compound  space group  case  method  remark  ω_max(Γ) [cm^-1]
C2H8FN4O4P  No. 9  at a pressure of 4.5 GPa  r²SCAN+D3(BJ)  without LO-TO splitting  3666
Ga3AlPAs3  No. 38  ε_biax = +1.5% in the (001) plane, all other strains zero  GFN1-xTB (tight binding)  without LO-TO splitting  310
titanium molybdenum silicide Ti3MoSi2  No. 65  -  SevenNet-l3i5 (machine-learned potential)  without LO-TO splitting  332
strontium ruthenium aluminum oxide Sr2RuAlO6  No. 225  (001) in-plane biaxial strain of +1.5%  DFT (r2SCAN)  not the ground state; without LO-TO splitting  804